Ga4La2O9 [Pbam] by r2SCAN (remark: has imaginary modes; without LO-TO splitting) => highest-frequency Γ mode without LO–TO splitting 893 1/cm
Hf4Mg2CN [P-3m1] by r2SCAN => principal component of the electric field gradient at the nitrogen site -0.61 ×10²¹ V/m², nitrogen electric field gradient (EFG) asymmetry parameter 0.00, absolute value of eQV_zz/h at the nitrogen nucleus 0.302 MHz, highest N NQR frequency 0.227 MHz
PtNi2Co [P4/mmm] by r2SCAN => net magnetization 0.98 T, spin polarization of the density of states at the Fermi level -65 %
CrLaF6(0 0 1) surface [Fm-3m], d_slab = 8.4 Å by PBEsol => conduction band minimum below the vacuum level 4.25 eV